DFT results

* InAsTe3 (P21/m): HSE unit-cell volume (Z = 2) 381.6 Å³
* SrAl2ZrO6 (R32): GGA-PBEsol volume of the conventional unit cell (hexagonal axes, Z = 3) 305.6 Å³
* ZrTiV3Ir (R3m): r2SCAN+SOC unit cell volume (hexagonal axes, 18 atoms) 282.4 Å³
* ordered MgSnP0.5As1.5 (Pm): GGA-PBEsol conventional cell volume 429.8 Å³, number of atoms in the cell 16
* La4SnSe3 (I4/mmm): HISS cell volume (16 atoms) 482.7 Å³
* B2 NbRu: GGA-PBEsol cell volume V 30.86 Å³, number of formula units Z 1
* LaYPd3 (Cmcm): r²SCAN conventional cell volume 451.6 Å³, number of atoms in the cell 20
* Cs2Gd7SiCl18 (R-3): r2SCAN+rVV10 volume of the conventional unit cell (hexagonal axes, 84 atoms) 2435 Å³